DFT results

Compound & Symmetry & Functional & Result \\
\hline
Ti$_{7}$HfCa$_{8}$O$_{24}$ & I4/m & HSE06 & unit-cell volume 908.0 Å³; number of formula units Z 2 \\
LuAsO3 & P21/m & HSE06 & cell volume V 122.7 Å³; number of formula units Z 2 \\